Calculated properties

Compound	Space group	Method	Result
Hg4ZnTe5	R3m, #160	r2SCAN+rVV10	number of electrons in occupied 5d states per Hg atom 10; Hg 5d-band center vs. E_F (occupied states) -7.13 eV; number of electrons in occupied 3d states per Zn atom 10; Zn 3d-band center vs. E_F (occupied states) -7.31 eV; number of electrons in occupied 5s states per Te atom 1.9; Te 5s-band center vs. E_F (occupied states) -11.42 eV
HfCo4Zn	F-43m, #216	r²SCAN	number of electrons in occupied 5d states per Hf atom 3.5; Hf 5d-band center vs. E_F (occupied states) -2.91 eV; number of electrons in occupied 3d states per Co atom 7.8; Co 3d-band center vs. E_F (occupied states) -2.74 eV; number of electrons in occupied 3d states per Zn atom 9.9; Zn 3d-band center vs. E_F (occupied states) -7.47 eV
K4(O2)3	Cc	r²SCAN	number of electrons in occupied 3p states per K atom 6.0; K 3p-band center vs. E_F (occupied states) -13.58 eV; number of electrons in occupied 2p states per O atom 4.4; O 2p-band center vs. E_F (occupied states) -4.07 eV
Sc4MgRu5	P4/mmm, #123	r²SCAN	number of electrons in occupied 3d states per Sc atom 1.8; Sc 3d-band center vs. E_F (occupied states) -1.81 eV; number of electrons in occupied 4d states per Ru atom 7.6; Ru 4d-band center vs. E_F (occupied states) -1.63 eV
CsSbBrF3	P-1, #2	r²SCAN	number of electrons in occupied 4p states per Br atom 5.6; Br 4p-band center vs. VBM (occupied states) -0.81 eV; number of electrons in occupied 2p states per F atom 5.6; F 2p-band center vs. VBM (occupied states) -3.91 eV
NiIr5S8	F-43m, #216	r²SCAN	number of electrons in occupied 3d states per Ni atom 8.8; Ni 3d-band center vs. E_F (occupied states) -1.69 eV; number of electrons in occupied 5d states per Ir atom 7.6; Ir 5d-band center vs. E_F (occupied states) -3.29 eV; number of electrons in occupied 3p states per S atom 4.4; S 3p-band center vs. E_F (occupied states) -5.18 eV
LaSc2O4	Fd-3m	r²SCAN	number of electrons in occupied 5d states per La atom 1.3; La 5d-band center vs. E_F (occupied states) -6.63 eV; number of electrons in occupied 4f states per La atom 0.3; La 4f-band center vs. E_F (occupied states) -3.88 eV; number of electrons in occupied 3d states per Sc atom 1.3; Sc 3d-band center vs. E_F (occupied states) -5.78 eV
Sc6Ga2CO	Fm-3m, #225	r²SCAN	number of electrons in occupied 3d states per Sc atom 1.8; Sc 3d-band center vs. E_F (occupied states) -2.31 eV; number of electrons in occupied 4s states per Ga atom 1.3; Ga 4s-band center vs. E_F (occupied states) -6.65 eV; number of electrons in occupied 4p states per Ga atom 2.9; Ga 4p-band center vs. E_F (occupied states) -2.07 eV
YbPtZn	Pnma	r²SCAN	number of electrons in occupied 5d states per Yb atom 2.1; Yb 5d-band center vs. E_F (occupied states) -3.36 eV; number of electrons in occupied 4f states per Yb atom 13.7; Yb 4f-band center vs. E_F (occupied states) -0.33 eV; number of electrons in occupied 5d states per Pt atom 9.2; Pt 5d-band center vs. E_F (occupied states) -3.42 eV
BaScV2O8	P-3m1	r²SCAN	number of electrons in occupied 5p states per Ba atom 5.9; Ba 5p-band center vs. E_F (occupied states) -10.10 eV; number of electrons in occupied 3d states per Sc atom 1.1; Sc 3d-band center vs. E_F (occupied states) -2.70 eV; number of electrons in occupied 3d states per V atom 2.9; V 3d-band center vs. E_F (occupied states) -2.84 eV
Rb2Rh(NO3)5·H2O	P-1, #2	r²SCAN	number of electrons in occupied 4p states per Rb atom 6.0; Rb 4p-band center vs. VBM (occupied states) -8.70 eV; number of electrons in occupied 4d states per Rh atom 7.3; Rh 4d-band center vs. VBM (occupied states) -1.70 eV; number of electrons in occupied 2p states per N atom 1.8; N 2p-band center vs. VBM (occupied states) -8.13 eV
Zr2Ir3PtSi4	P-4m2	r²SCAN	number of electrons in occupied 4d states per Zr atom 3.0; Zr 4d-band center vs. E_F (occupied states) -2.53 eV; number of electrons in occupied 5d states per Ir atom 8.1; Ir 5d-band center vs. E_F (occupied states) -3.87 eV; number of electrons in occupied 5d states per Pt atom 8.9; Pt 5d-band center vs. E_F (occupied states) -5.02 eV
Co2ZrIn	Fm-3m, #225	r²SCAN	number of electrons in occupied 5p states per In atom 2.7; In 5p-band center vs. E_F (occupied states) -3.19 eV
Y2TiIr4Ge3	P-4m2, #115	r²SCAN	number of electrons in occupied 4d states per Y atom 2.0; Y 4d-band center vs. E_F (occupied states) -2.82 eV; number of electrons in occupied 3d states per Ti atom 2.8; Ti 3d-band center vs. E_F (occupied states) -2.40 eV; number of electrons in occupied 5d states per Ir atom 8.1; Ir 5d-band center vs. E_F (occupied states) -3.16 eV
RbTlHg2F8	P2/m, #10	r²SCAN	number of electrons in occupied 5d states per Hg atom 9.8; Hg 5d-band center vs. VBM (occupied states) -3.81 eV; number of electrons in occupied 2p states per F atom 5.7; F 2p-band center vs. VBM (occupied states) -2.06 eV
Ti2Ir2BiSb	Pm, #6	r²SCAN	number of electrons in occupied 6p states per Bi atom 3.6; Bi 6p-band center vs. VBM (occupied states) -3.58 eV; number of electrons in occupied 5s states per Sb atom 1.6; Sb 5s-band center vs. VBM (occupied states) -10.22 eV; number of electrons in occupied 5p states per Sb atom 3.6; Sb 5p-band center vs. VBM (occupied states) -3.81 eV
HfCuIn	P63mc	r²SCAN	number of electrons in occupied 5p states per In atom 2.7; In 5p-band center vs. E_F (occupied states) -2.60 eV
IrIn3	P42/mnm	r²SCAN	number of electrons in occupied 5d states per Ir atom 8.1; Ir 5d-band center vs. E_F (occupied states) -3.37 eV; number of electrons in occupied 5s states per In atom 1.1; In 5s-band center vs. E_F (occupied states) -6.23 eV; number of electrons in occupied 5p states per In atom 1.9; In 5p-band center vs. E_F (occupied states) -4.03 eV
Cs2Ho2PuSe6	C2/m, #12	r2SCAN+rVV10	number of electrons in occupied 5p states per Cs atom 6.0; Cs 5p-band center vs. VBM (occupied states) -8.21 eV; number of electrons in occupied 5d states per Ho atom 1.8; number of electrons in occupied 6d states per Pu atom 2.4; number of electrons in occupied 5f states per Pu atom 5.1; Pu 5f-band center vs. VBM (occupied states) -1.25 eV
La8P3NTe4	R-3m, #166	r2SCAN+rVV10	number of electrons in occupied 2p states per N atom 4.0; N 2p-band center vs. E_F (occupied states) -2.64 eV; number of electrons in occupied 5s states per Te atom 1.6; Te 5s-band center vs. E_F (occupied states) -11.65 eV; number of electrons in occupied 5p states per Te atom 4.4; Te 5p-band center vs. E_F (occupied states) -3.33 eV
Sr6In2Ga	Fmmm, #69	r²SCAN	number of electrons in occupied 5s states per In atom 1.7; In 5s-band center vs. E_F (occupied states) -5.14 eV; number of electrons in occupied 5p states per In atom 3.0; In 5p-band center vs. E_F (occupied states) -1.20 eV; number of electrons in occupied 4s states per Ga atom 1.7; Ga 4s-band center vs. E_F (occupied states) -5.69 eV
Na3Ni2ScO6	C2/m, #12	r2SCAN+U	number of electrons in occupied 3d states per Ni atom 8.1; Ni 3d-band center vs. VBM (occupied states) -3.26 eV; number of electrons in occupied 3d states per Sc atom 1.2; Sc 3d-band center vs. VBM (occupied states) -2.92 eV; number of electrons in occupied 2p states per O atom 5.1; O 2p-band center vs. VBM (occupied states) -2.45 eV
La5Ge5Si2	C2/m, #12	r²SCAN	number of electrons in occupied 5d states per La atom 2.1; La 5d-band center vs. E_F (occupied states) -2.24 eV; number of electrons in occupied 4f states per La atom 0.2; La 4f-band center vs. E_F (occupied states) -1.47 eV; number of electrons in occupied 4s states per Ge atom 1.4; Ge 4s-band center vs. E_F (occupied states) -8.27 eV
Bi7Ta3O18	C2/m, #12	r²SCAN	number of electrons in occupied 6s states per Bi atom 1.8; Bi 6s-band center vs. VBM (occupied states) -8.34 eV; number of electrons in occupied 6p states per Bi atom 1.3; Bi 6p-band center vs. VBM (occupied states) -3.91 eV; number of electrons in occupied 5d states per Ta atom 2.3; Ta 5d-band center vs. VBM (occupied states) -4.32 eV
cubic Ca3AsN	-	r²SCAN	number of electrons in occupied 4s states per As atom 1.8; As 4s-band center vs. VBM (occupied states) -9.83 eV; number of electrons in occupied 4p states per As atom 4.9; As 4p-band center vs. VBM (occupied states) -1.80 eV; number of electrons in occupied 2p states per N atom 5.0; N 2p-band center vs. VBM (occupied states) -1.60 eV
BaYAuSe3	C2/m, #12	r2SCAN+rVV10	number of electrons in occupied 5p states per Ba atom 6.0; Ba 5p-band center vs. VBM (occupied states) -12.97 eV; number of electrons in occupied 4d states per Y atom 1.8; number of electrons in occupied 5d states per Au atom 9.7; Au 5d-band center vs. VBM (occupied states) -3.70 eV; number of electrons in occupied 4p states per Se atom 4.9
Ti2NbNi2Zn2	R-3m, #166	r²SCAN	number of electrons in occupied 3d states per Ti atom 3.0; Ti 3d-band center vs. E_F (occupied states) -1.80 eV; number of electrons in occupied 4d states per Nb atom 4.7; Nb 4d-band center vs. E_F (occupied states) -1.97 eV; number of electrons in occupied 3d states per Ni atom 8.8; Ni 3d-band center vs. E_F (occupied states) -2.38 eV
MgMo2O2(PO4)2	P-1, #2	r2SCAN+U	number of electrons in occupied 4d states per Mo atom 3.7; Mo 4d-band center vs. VBM (occupied states) -3.63 eV; number of electrons in occupied 3p states per P atom 1.0; P 3p-band center vs. VBM (occupied states) -6.45 eV; number of electrons in occupied 2p states per O atom 5.0; O 2p-band center vs. VBM (occupied states) -4.07 eV
SrZn3Al2	P6/mmm, #191	r²SCAN	number of electrons in occupied 3d states per Zn atom 9.9; Zn 3d-band center vs. E_F (occupied states) -7.89 eV; number of electrons in occupied 3p states per Al atom 3.0; Al 3p-band center vs. E_F (occupied states) -3.58 eV
zinc-blende SnGe	-	r²SCAN	number of electrons in occupied 5s states per Sn atom 1.3; Sn 5s-band center vs. E_F (occupied states) -7.99 eV; number of electrons in occupied 5p states per Sn atom 2.4; Sn 5p-band center vs. E_F (occupied states) -3.55 eV; number of electrons in occupied 4s states per Ge atom 1.4; Ge 4s-band center vs. E_F (occupied states) -9.03 eV
LiNbF6	R-3	r²SCAN	number of electrons in occupied 4d states per Nb atom 2.2; Nb 4d-band center vs. VBM (occupied states) -2.74 eV; number of electrons in occupied 2p states per F atom 5.5; F 2p-band center vs. VBM (occupied states) -1.20 eV
Rb2KZn2F7	I4/mmm, #139	r²SCAN	number of electrons in occupied 4p states per Rb atom 6.0; Rb 4p-band center vs. VBM (occupied states) -8.22 eV; number of electrons in occupied 3p states per K atom 6.0; K 3p-band center vs. VBM (occupied states) -10.58 eV; number of electrons in occupied 3d states per Zn atom 10; Zn 3d-band center vs. VBM (occupied states) -3.20 eV